{"compound": "V3Mn6Al2Ga", "space_group": "Immm", "method": "PBEsol+DMFT", "electronic heat capacity coefficient γ [mJ/(mol K²)]": 113.86}